Simulation summary

With PET-OMat-S (machine-learned potential), we obtain for Ni2As2O7 (nickel pyroarsenate) in C2/m (at 15 GPa) a lowest Γ-point phonon frequency excluding acoustic modes (imaginary reported as negative) of -139.7 cm-1.
Calculations on Ta5Pd in P4/mmm with PET-OMAD-S (machine-learned potential) yield a lowest Γ-point phonon frequency excluding acoustic modes (imaginary reported as negative) of 69.08 cm-1.